crystal & symmetry & theory & magnetic moment per atom [μB/atom] \\
\hline
U2OsC2 & I4/mmm & r²SCAN & 0.0 \\